Calculated properties

Task: estimate the r2SCAN+rVV10 with HSE06 band edges result for F-43m SiC(110) on R-3m RbHoO2(10-14), fit 2 (remark: 4f levels left out).
Answer: valence band step from RbHoO2 to SiC 1.47 eV and conduction band step from RbHoO2 to SiC -1.37 eV

Q: What does r2SCAN+rVV10 with HSE06 band edges give for the cubic Rb2TeCl6(110)/hexagonal CdS(11-20) heterointerface?
A: The valence band step from CdS to Rb2TeCl6 is -1.27 eV and the conduction band step from CdS to Rb2TeCl6 is -0.385 eV.

Task: estimate the r2SCAN+rVV10 with HSE06 band edges result for the cubic HfPdSn(100)/tetragonal PbClF(001) heterointerface.
Answer: valence band step from PbClF to HfPdSn 3.05 eV

Task: estimate the r2SCAN+rVV10 with HSE06 band edges result for the trigonal ZrS2(0001)/hexagonal CaAgP(10-10) heterointerface.
Answer: valence band step from CaAgP to ZrS2 -1.36 eV and conduction band step from CaAgP to ZrS2 0.17 eV

Q: What does r2SCAN+rVV10 with HSE06 band edges give for the tetragonal InGaAs2(100) [zincblende (110)]/tetragonal CuInSe2(110) heterointerface?
A: The valence band step from CuInSe2 to InGaAs2 is 0.348 eV and the conduction band step from CuInSe2 to InGaAs2 is 0.165 eV.

Task: estimate the r2SCAN+rVV10 with HSE06 band edges result for F-43m CdS(110) on C2/c Al2Ge2O7(110).
Answer: valence band step from Al2Ge2O7 to CdS 1.70 eV and conduction band step from Al2Ge2O7 to CdS -1.85 eV

Q: What does r2SCAN+rVV10 give for the tetragonal CuGaS2(103)/tetragonal CuInS2(103) heterointerface (remark: not checked against measurements)?
A: The valence band step from CuInS2 to CuGaS2 is -0.05 eV and the conduction band step from CuInS2 to CuGaS2 is 0.89 eV.

Task: estimate the r2SCAN+rVV10 with HSE06 band edges result for the tetragonal Cu2WS4(001)/tetragonal BaTiO3(110) heterointerface.
Answer: valence band step from BaTiO3 to Cu2WS4 0.639 eV and conduction band step from BaTiO3 to Cu2WS4 -0.343 eV

Q: What does r2SCAN+rVV10 with HSE06 band edges give for P63/mmc MoSe2(0001) on Pnma SrZnO2(001)?
A: The valence band step from SrZnO2 to MoSe2 is 1.09 eV and the conduction band step from SrZnO2 to MoSe2 is -1.36 eV.

Task: estimate the r2SCAN+rVV10 with HSE06 band edges result for Fm-3m CdO(100) on F-43m GaN(110).
Answer: valence band step from GaN to CdO -0.53 eV and conduction band step from GaN to CdO -2.66 eV

Task: estimate the r2SCAN+rVV10 with HSE06 band edges result for the cubic ZnSe(110)/cubic SrTiO3(100) heterointerface, coincidence cell 3.
Answer: valence band step from SrTiO3 to ZnSe 0.845 eV and conduction band step from SrTiO3 to ZnSe -0.149 eV

Task: estimate the r2SCAN+rVV10 with HSE06 band edges result for the 1:2 ordered perovskite Ba3MgNb2O9(01-11)/cubic BaSnO3(100) heterointerface.
Answer: valence band step from BaSnO3 to Ba3MgNb2O9 -0.0500 eV and conduction band step from BaSnO3 to Ba3MgNb2O9 1.62 eV

Task: estimate the r2SCAN+rVV10 with HSE06 band edges result for the β-Zr2N2S(10-10)/c-BN(110) heterointerface.
Answer: valence band step from BN to Zr2N2S 2.10 eV and conduction band step from BN to Zr2N2S -2.26 eV

Q: What does r2SCAN+rVV10 with HSE06 band edges give for the tetragonal Cu2ZnSnSe4(100)/monoclinic Al2O3(100) heterointerface?
A: The valence band step from Al2O3 to Cu2ZnSnSe4 is 1.74 eV and the conduction band step from Al2O3 to Cu2ZnSnSe4 is -4.13 eV.

Task: estimate the r2SCAN+rVV10 with HSE06 band edges result for the rhombohedral LiTaO3(11-20)/cubic LaAlO3(110) heterointerface.
Answer: valence band step from LaAlO3 to LiTaO3 -0.47 eV and conduction band step from LaAlO3 to LiTaO3 -0.09 eV

Task: estimate the r2SCAN+rVV10 with dielectric-dependent hybrid r2SCAN band edges result for the chalcopyrite MgGeAs2(110)/cubic AlAs(110) heterointerface (remark: not checked against measurements).
Answer: valence band step from AlAs to MgGeAs2 0.29 eV and conduction band step from AlAs to MgGeAs2 -0.26 eV

Q: What does r2SCAN+rVV10 with HSE06 band edges give for the cubic CaS(100)/cubic CaTe(100) heterointerface?
A: The valence band step from CaTe to CaS is -0.989 eV and the conduction band step from CaTe to CaS is 0.382 eV.

Q: What does r2SCAN+rVV10 with HSE06 band edges give for the tetragonal Rb2CaH4(001)/cubic Si(100) heterointerface?
A: The valence band step from Si to Rb2CaH4 is -1.57 eV and the conduction band step from Si to Rb2CaH4 is 1.74 eV.

Q: What does r2SCAN+rVV10 with HSE06 band edges give for the cubic Dy2O3(110)/cubic CdF2(110) heterointerface (remark: 4f levels left out)?
A: The valence band step from CdF2 to Dy2O3 is 2.20 eV and the conduction band step from CdF2 to Dy2O3 is 2.47 eV.

Task: estimate the r2SCAN+rVV10 result for the cubic GaSb(110)/chalcopyrite AgAlTe2(110) heterointerface (remark: not checked against measurements).
Answer: valence band step from AgAlTe2 to GaSb 0.72 eV and conduction band step from AgAlTe2 to GaSb -0.56 eV

Task: estimate the r2SCAN+rVV10 with dielectric-dependent hybrid r2SCAN band edges result for the tetragonal CuInSe2(110)/tetragonal ZnSnAs2(110) heterointerface (remark: not checked against measurements).
Answer: valence band step from ZnSnAs2 to CuInSe2 -0.31 eV and conduction band step from ZnSnAs2 to CuInSe2 -0.16 eV

Q: What does r2SCAN+rVV10 with HSE06 band edges give for the tetragonal Ga2Te5(101)/cubic Ar(111) heterointerface?
A: The valence band step from Ar to Ga2Te5 is 5.60 eV and the conduction band step from Ar to Ga2Te5 is -3.31 eV.

Q: What does r2SCAN+rVV10 with HSE06 band edges give for the cubic LaAlO3(100)/hexagonal GaN(11-20) heterointerface?
A: The valence band step from GaN to LaAlO3 is -1.98 eV and the conduction band step from GaN to LaAlO3 is -0.32 eV.

Q: What does r2SCAN+rVV10 with HSE06 band edges give for the tetragonal MgF2(110)/rhombohedral ZnPtF6(01-12) heterointerface?
A: The valence band step from ZnPtF6 to MgF2 is -1.58 eV and the conduction band step from ZnPtF6 to MgF2 is 3.78 eV.

Q: What does r2SCAN+rVV10 with HSE06 band edges give for the trigonal La2O2Se(0001)/cubic BaZrO3(100) heterointerface?
A: The valence band step from BaZrO3 to La2O2Se is 1.62 eV and the conduction band step from BaZrO3 to La2O2Se is 0.20 eV.

Task: estimate the DFT-HSE06 result for Fd-3m Ge(110) on F-43m ZnSe(110).
Answer: valence band step from ZnSe to Ge 1.55 eV
Measurements on the interface of Ge with ZnSe find a valence band offset of 1.52 eV (Ge's edge is the higher, (110) face, crystalline Ge on ZnSe(110), photoemission).

Task: estimate the r2SCAN+rVV10 with HSE06 band edges result for I4/mmm Na3PaF8(001) on Pnma MoO3(100).
Answer: valence band step from MoO3 to Na3PaF8 1.87 eV and conduction band step from MoO3 to Na3PaF8 4.98 eV

Q: What does r2SCAN+rVV10 with HSE06 band edges give for P4mm PbTiO3(100) on Pnma GeS(100)?
A: The valence band step from GeS to PbTiO3 is -0.99 eV and the conduction band step from GeS to PbTiO3 is 0.17 eV.

Q: What does r2SCAN+rVV10 with HSE06 band edges give for the tetragonal Ba2HfS4(001)/rock-salt LuN(100) heterointerface?
A: The valence band step from LuN to Ba2HfS4 is -1.23 eV and the conduction band step from LuN to Ba2HfS4 is -0.675 eV.

Task: estimate the r2SCAN+rVV10 with HSE06 band edges result for the rhombohedral ZnTiO3(0001)/cubic GaSb(111)A heterointerface.
Answer: valence band step from GaSb to ZnTiO3 -3.45 eV and conduction band step from GaSb to ZnTiO3 0.694 eV

Task: estimate the r2SCAN+rVV10 with HSE06 band edges result for Pnma LaInO3(110) on I41/amd BaCu2O2(100).
Answer: valence band step from BaCu2O2 to LaInO3 -2.35 eV and conduction band step from BaCu2O2 to LaInO3 -0.580 eV

Task: estimate the r2SCAN+rVV10 with HSE06 band edges result for P41212 SiO2(101) on Fm-3m Mg2Sn(111).
Answer: valence band step from Mg2Sn to SiO2 -6.03 eV and conduction band step from Mg2Sn to SiO2 1.49 eV